monoclinic CrVTe₄ (P2/m, no. 10)
functional: rev-vdW-DF2
cell volume (6 atoms): 151.4 Å³

SbAs3Ag4Se8 (R-3m)
functional: DFT-r2SCAN
cell volume (hexagonal axes, Z = 3): 1059 Å³

CsCl-type BaO (Pm-3m)
functional: DFT-r2SCAN
remark: doubtful
cell volume (Z = 1): 36.53 Å³

double perovskite Ba₂LuTaO₆
functional: DFT-HSE06
cell volume (Z = 4): 589.2 Å³

tetragonal Pb₂CdS₃ (I4/mmm, no. 139)
functional: DFT-PBEsol
cell volume (Z = 2): 287.9 Å³

rhombohedral Sr₄Be₂Al₆O₃(BO₃)₈ (R32, no. 155)
functional: PBE0
cell volume (hexagonal axes, 141 atoms): 1992 Å³
volume per atom: 14.13 Å³

rocksalt KI
functional: r²SCAN+rVV10
cell volume: 343.8 Å³
number of atoms in the cell: 8

α-Gd
functional: revPBE+D3
cell volume (2 atoms): 60.40 Å³

orthorhombic Sc₂Ge (Pnma, no. 62)
functional: DFT-r2SCAN
cell volume: 242.2 Å³
number of formula units Z: 4

trigonal Ce₂GeBr₂ (P-3m1, no. 164)
functional: r²SCAN+D3(BJ)
remark: doubtful: the cell isn't fully relaxed
cell volume: 156.9 Å³
number of formula units Z: 1
volume per atom: 31.38 Å³

orthorhombic TiRh₂Sn (Fmmm, no. 69)
functional: optB86b-vdW
cell volume: 248.6 Å³
number of formula units Z: 4
volume per atom: 15.54 Å³

CrB-type ZrPt
functional: DFT-r2SCAN
cell volume (Z = 4): 153.1 Å³

orthorhombic La₂PtAg₃ (Pmm2, no. 25)
functional: DFT-r2SCAN
cell volume (6 atoms): 145.7 Å³
volume per atom: 24.29 Å³

tetragonal RhVO₄ (I4₁md, no. 109)
functional: DFT-r2SCAN
cell volume: 242.9 Å³
number of atoms in the cell: 24

triclinic Ag₇Ga₈MoTe₄S₁₂ (P1, no. 1)
functional: r²SCANh
cell volume: 752.6 Å³
number of formula units Z: 1
volume per atom: 23.52 Å³

Ti2GaC (R3m)
functional: DFT-r2SCAN
cell volume (hexagonal axes): 163.6 Å³
number of atoms in the cell: 12

triclinic LiBa₃Tb₈Pd₄O₂₀ (P1, no. 1)
functional: DFT-r2SCAN
cell volume (Z = 1): 500.0 Å³

orthorhombic MgSnAsP (I2₁2₁2₁, no. 24)
functional: PET-OMat-S (machine-learned potential)
cell volume: 432.3 Å³
number of atoms in the cell: 16

orthorhombic Fe₂NiPtGe₈ (Immm, no. 71)
functional: DFT-r2SCAN
cell volume: 427.6 Å³
number of formula units Z: 2

orthorhombic YB₃O₆ (Ibam, no. 72)
functional: DFT-r2SCAN
cell volume (40 atoms): 391.6 Å³
volume per atom: 9.790 Å³

cubic PdC₂ (Pa-3, no. 205)
functional: DFT (LDA)
cell volume (12 atoms): 116.9 Å³

orthorhombic Ru₄Si₃ (Pnma, no. 62)
functional: DFT-r2SCAN
cell volume: 355.3 Å³
number of atoms in the cell: 28

SnZn4O5 (Immm)
functional: DFT-r2SCAN
cell volume (20 atoms): 221.8 Å³
volume per atom: 11.09 Å³

Ni4Sb (C2/m)
functional: DFT-r2SCAN
cell volume (Z = 4): 242.6 Å³